| formula | symmetry | theory | result |
|---|---|---|---|
| ZnGa | P4/mmm | r2SCAN | resistivity times mean free path along worst axis 6.52 ×10⁻¹⁶ Ω m² |
| ThNa2Br6 | #58 | r2SCAN+rVV10 shifted to the HSE06 gap | refractive index at 589 nm (along a) 1.80; refractive index at 589 nm (along b) 1.82; refractive index at 589 nm (along c) 1.81 |